Computed values

When the (110) surface of LuCu₂O₄ [I4₁/a, No. 88] (O termination above Lu, from the bulk band edges) is calculated with DFT (r2SCAN), the surface ionization potential is 5.6 eV.
When a Ga-on-Mg substitution in magnesium oxide (MgO) is calculated with hybrid DFT (HSE06), the (+/−) defect level above the top of the valence band is 5.68 eV and the (+/−) defect level below the bottom of the conduction band is 0.86 eV.
When a sheet of ZnSnO3 (two layers, turned 180°, O over a deeper O) is calculated with rev-vdW-DF2, the bilayer binding energy is 0.260 J m⁻².
When RbLiNpSe₃ [Cmcm, No. 63] is calculated with hybrid DFT (HSE06), the calculated minimum vertical gap between the valence and conduction bands is 1.98 eV.
When mobile electrons in Ba₂ZrGeO₆ [Fm-3m, No. 225] is calculated with r2SCAN+SOC, the peak thermoelectric power factor per relaxation time at 300 K is 17 ×10¹⁰ W/(m K² s), the peak thermoelectric power factor per relaxation time at 600 K is 50 ×10¹⁰ W/(m K² s) and the peak thermoelectric power factor per relaxation time at 900 K is 81 ×10¹⁰ W/(m K² s).
When Rh3PtCu [R3m] (at 2.5 GPa) is calculated with CHGNet 0.3.0 (machine-learned potential), the V/N is 14 Å^3/atom.
When CaGa2O4 [P21/c] (at 300 K) is calculated with DFT (r2SCAN), the ω at 50% κph accumulation (100 nm grains) is 52 1/cm and the ω at 90% κph accumulation (100 nm grains) is 222 1/cm.
We ran DFT (r2SCAN) on Cr₄AlGeC₂ [P-6m2, No. 187] and found that its d(log moment)/d(log volume) is 2.07 and its hydrostatic bulk modulus is 161 GPa.
When a N-on-O substitution in NiTeO [P4/nmm, No. 129] (25% N-doped) is calculated with PBEsol+DMFT, the largest lasting magnetic moment of any d shell in the paramagnetic regime is 0.263 Bohr magnetons and the max. instantaneous d moment is 1.094 Bohr magnetons.
We ran DFT (r2SCAN) on the 119Sn Mössbauer spectrum of ScHfNi₂Sn₂ [P3m1, No. 156] and found that its average Mössbauer isomer shift (IS) referenced to CaSnO₃ or SnO₂ is 1.54 mm/s.
When C₁₂H₁₆MoO₇P [P-1, No. 2] is calculated with r2SCAN+rVV10, the effective hole mass along a direction 12° from the a axis is 17 mₑ.
When TlBaNbS4 [Pnma] is calculated with r2SCAN+rVV10, the Nb–S nearest-neighbor distance is 2.25 Å, the Ba–S nearest-neighbor distance is 3.17 Å and the Tl–S nearest-neighbor distance is 3.25 Å.
We ran DFT (PBEsol) on HfMg₅ [P2/m, No. 10] and found that its calculated E_gap is 0.0 eV.
When C₂H₁₀N₂O₆P₂Zn₂ [P2₁/c, No. 14] is calculated with r2SCAN+rVV10 shifted to the HSE06 gap, the static index of refraction (electronic only) is 1.59, the high-frequency dielectric constant is 2.52, the 589 nm refractive index is 1.60, the zero-frequency electronic birefringence Δn(0) is 0.021, the Δn at 589 nm is 0.021 and the Abbe number (νd) is 67.
When CuAu-type NaBi is calculated with r2SCAN+rVV10, the transport spin polarization (negative if minority spins dominate) is 0.00 %, the root-mean-square band velocity at EF is 14.10 10⁵ m/s, the minimum plasma frequency over all directions is 3.52 eV, the ρλ is 12.5 10⁻¹⁶ Ω m², the ρλ along the best axis is 9.4 10⁻¹⁶ Ω m² and the (ρλ)_max (worst axis) is 34.6 10⁻¹⁶ Ω m².
When K₄PaNp₃S₈ [R-3m, No. 166] is calculated with r2SCAN+rVV10, the Pa spin moment magnitude (with SOC) is 1.04 Bohr magnetons, the Np spin moment magnitude (with SOC) is 3.54 Bohr magnetons and the spin contribution to the total magnetic moment with SOC is 13.53 μB per formula unit.
We ran r2SCAN+SOC on mobile electrons in K₂Pt(IO₃)₆ [R-3, No. 148] (remark: The electrons are so heavy that they may hop rather than move in bands, which the calculation assumes) and found that its Seebeck coefficient (1e+18 cm⁻³ doping, 600 K) is -795 uV/K, its Seebeck coefficient (1e+19 cm⁻³ doping, 600 K) is -596 uV/K, its Seebeck coefficient (1e+20 cm⁻³ doping, 600 K) is -398 uV/K and its Seebeck coefficient (1e+21 cm⁻³ doping, 600 K) is -196 uV/K.
When AgMg(CO₃)₂ [P-1, No. 2] is calculated with DFT (r2SCAN), the 4d orbital population per Ag atom (occupied states) is 9.5, the Ag 4d-band center vs. VBM (occupied states) is -2.74 eV, the 2p orbital population per C atom (occupied states) is 1.4, the C 2p-band center vs. VBM (occupied states) is -6.66 eV, the 2p orbital population per O atom (occupied states) is 4.8 and the O 2p-band center vs. VBM (occupied states) is -3.86 eV.
When interstitial As in CaAs₂O₆ [P-31m, No. 162] (at the allowed chemical potentials that minimize its formation energy) is calculated with r2SCAN with HSE06 band edges, the defect formation energy ΔHD,q (q = -1, EF = EV) is 11.15 eV.
When tungsten difluoride dioxide (WO₂F₂) [Pmc2₁, No. 26] is calculated with r2SCAN and r2SCAN+rVV10 (remark: signs depend on the cell's orientation), the electrooptic constant r33 is 24.9 pm/V, the electrooptic constant r13 is 2.47 pm/V, the electrooptic constant r23 is 0.82 pm/V, the electrooptic constant r42 is 0.73 pm/V and the electrooptic constant r51 is 0.51 pm/V.
When SrIrAl₉ [P6₃/mmc, No. 194] is calculated with DFT (r2SCAN), the zz component of the Sr electric-field-gradient tensor in its principal axis system is -2.00 ×10²¹ V/m², the asymmetry parameter of the electric field gradient at Sr is 0.00, the absolute value of the nuclear quadrupole coupling constant of strontium is 14.7 MHz and the highest NQR transition frequency for Sr is 2.45 MHz.
We ran r2SCAN+U on AcFeTcO₆ [P312, No. 149] and found that its V/N is 14 Å^3/atom.
When SrPtSn2 [Immm] is calculated with DFT (r2SCAN), the average Bader volume per Sr atom is 19.4 Å3, the average Bader volume per Pt atom is 28.1 Å3 and the average Bader volume per Sn atom is 27.2 Å3.
When the (101) surface of KNaMoO4 [Pnma] is calculated with DFT (r2SCAN), the surface energy per unit area is 0.3 J m⁻².